| Crystal | Space group | Method | Wavenumber ν̃ of the most intense IR line [cm^-1] | Intensity of the strongest infrared line [km/mol] | ΣI_IR [km/mol] | Highest polar LO phonon frequency [cm^-1] |
|---|---|---|---|---|---|---|
| BiAuO3 | Pbcm | r²SCAN | 545 | 1068 | 3779 | 660 |
| Y2TeSe2 | Immm | r2SCAN+rVV10 and r2SCAN | 185 | 670 | 1788 | 261 |
| TlNdSe2 | R-3m | r2SCAN+rVV10 and r2SCAN | 123 | 731 | 1067 | 195 |
| Ca2BiInO6 | P21/c | r²SCAN | 378 | 1001 | 7143 | 654 |
| ZnC2O4 | P21/c | r²SCAN | 1619 | 2378 | 3877 | 1761 |
| CuNbF6 | R-3 | r²SCAN | 555 | 1708 | 3289 | 626 |
| YCuO3 | Pnma | r²SCAN | 405 | 448 | 2908 | 667 |
| post-aragonite barium carbonate | - | r²SCAN | 1384 | 1457 | 3477 | 1536 |
| In2AlP3 | I-4m2 | r²SCAN | 402 | 902 | 2603 | 434 |
| YHSe | P-6m2 | r²SCAN | 1072 | 4100 | 4997 | 1190 |
| NiRhNbO6 | P42nm | r2SCAN+U and HSE06 | 522 | 4824 | 21608 | 798 |
| CuV3O8 | Cm | PBEsol+U | 556 | 5233 | 17267 | 1049 |
| BaGe2F6 | C2/c | r²SCAN | 408 | 570 | 2301 | 580 |
| wurtzite-derived Mg2SbN3 | Cmc21 | r²SCAN | 463 | 1204 | 5060 | 805 |
| SrSi6N8 | Imm2 | r²SCAN | 867 | 4807 | 18128 | 1177 |
| BaB2Se6 | Cmce | r²SCAN | 554 | 667 | 1631 | 648 |